First-principles data

Q: What does r2SCAN meta-GGA give for Ca$_3$Ni$_8$In$_4$ (P6$_3$mc, no. 186)?
A: The modulus of elasticity in shear is 37.9 GPa, the E is 99.9 GPa, the Poisson ratio is 0.32, the crystallographic density D$_x$ is 6.78 g/cm^3, the bulk modulus (K) is 91.2 GPa and the universal anisotropy index A^U is 0.18.

Task: estimate the MVS result for $\mathrm{I_{Te}}$ in 1T-PdTe$_2$ (16.7% I).
Answer: density of states within about 0.4 eV of the Fermi energy 0.516 states/eV per atom

Task: estimate the r²SCAN+U result for Mg$_2$VF$_6$ (P4$_2$/mnm, no. 136) (at 600 K).
Answer: grain-interior phonon thermal conductivity parallel to a at 100 nm grain size 5.1 W m-1 K-1, intragranular κ$_{lat}$ along the b axis (grain size 100 nm) 5.1 W m-1 K-1 and phonon thermal conductivity in the c direction inside one 100 nm grain 6.9 W m-1 K-1

Q: What does HSE06 with spin–orbit coupling give for holes in Ag3CrO4Cl (P4/nmm)?
A: The S (300 K, doping 1e+18 cm⁻³) is 671 μV/K, the S (300 K, doping 1e+19 cm⁻³) is 473 μV/K, the S (300 K, doping 1e+20 cm⁻³) is 277 μV/K and the S (300 K, doping 1e+21 cm⁻³) is 93 μV/K.

Q: What does r2SCAN meta-GGA give for Pd$_5$Cu (C2/m, no. 12)?
A: The bulk modulus B$_0$ is 180 GPa.

Q: What does GGA-PBEsol give for B$_4$PAsSb$_2$ (I-42m, no. 121) (+1.5% biaxial strain in the (001) plane)?
A: The energy relative to the unstrained structure is 5.404 meV per atom and the avg. in-plane stress (+ = tension) is 3.761 GPa.

Q: What does r²SCAN+rVV10 give for NaTl2SbS4 (Pmn21)?
A: The occupation n_6s per Tl atom is 1.8, the mean energy of the filled thallium 6s states measured from the valence band edge is -4.07 eV, the occupation n_6p per Tl atom is 1.0, the occupation n_5s per Sb atom is 1.3, the mean energy of the filled antimony 5s states measured from the valence band edge is -10.76 eV and the occupation n_5p per Sb atom is 2.5.

Q: What does r²SCAN+rVV10 give for V$_4$SiTe$_8$ (F-43m, no. 216)?
A: The E$_{form}$ is -0.44 eV/atom.

Q: What does GGA-PBEsol give for ScZrIn (I4mm, no. 107)?
A: The min. optical phonon freq. at Γ (imag. as negative) is 128.3 1/cm.

Task: estimate the r²SCAN, by a search for non-collinear orders result for KBiIrO$_6$ (P312, no. 149).
Answer: net magnetisation with non-collinear spins allowed 0.00 μB per formula unit

Task: estimate the GGA-PBEsol result for Ti$_2$CuSi$_4$ (Cmcm, no. 63).
Answer: intrinsic resistivity at 300 K 30.7 μΩ·cm

Q: What does r²SCAN with HSE06 band edges give for $\mathrm{Ag_{Cd}}$ in Ag$_3$BiCd$_2$O$_6$ (C2/m, no. 12) (in equilibrium with the phases into which the crystal would decompose)?
A: The formation energy (charge +1, Fermi level at VBM) is 0.26 eV, the formation energy (charge 0, Fermi level at VBM) is 0.85 eV and the formation energy (charge -1, Fermi level at VBM) is 2.48 eV.

Task: estimate the r²SCAN+rVV10 result for P63/mcm Hf5Si3(0001) on P6/mmm YSi2(11-20).
Answer: ideal work of separation (W$_{sep}$) 2.99 J/m^2, minimum distance across the interface d$_{min}$ 2.38 angstrom and contact potential difference V$_{CPD}$ -0.60 eV

Task: estimate the r²SCAN+rVV10 with HSE06 band edges result for Cd vacancy in Cd4TeSe2S (I-42m) (in the growth that favours it most).
Answer: ΔH$_f$ (E$_F$ = E$_{VBM}$ + E$_g$/2) 1.94 eV

Task: estimate the r2SCAN meta-GGA result for CaRu$_2$BSi$_2$ (P4/mmm, no. 123).
Answer: crystallographic density D$_x$ 5.724 g/cm^3, average nearest-neighbor distance 2.274 angstrom, unit-cell parameter a 4.112 angstrom, lattice parameter c 5.305 angstrom and Si-site bond length averaged over the 5 nearest neighbours 2.494 angstrom

Task: estimate the r²SCAN with spin–orbit coupling result for ordered GeTe$_{0.5}$Se$_{0.5}$ (Pm, no. 6) (remark: The undoped crystal's own electrons and holes change the coefficient by 10 μV/K or more up to 10¹⁸ per cm³ at 300 K, up to 10¹⁹ at 600 K and up to 10²⁰ at 900 K, and the second set's often at heavier doping and lower temperature too. Those values hang on the gap, and on giving electrons and holes the same relaxation time. r2SCAN usually makes a gap too narrow. HSE06 gives these bands a gap of 0.11 eV).
Answer: intrinsic thermopower along the most conductive direction at room temperature -96 μV/K, intrinsic thermopower along the most conductive direction at 600 K 121 μV/K, intrinsic thermopower along the most conductive direction at 900 K 107 μV/K, Seebeck coeff. (intrinsic, 2nd most conductive direction, 300 K) 44 μV/K, Seebeck coeff. (intrinsic, 2nd most conductive direction, 600 K) -24 μV/K and Seebeck coeff. (intrinsic, 2nd most conductive direction, 900 K) 9 μV/K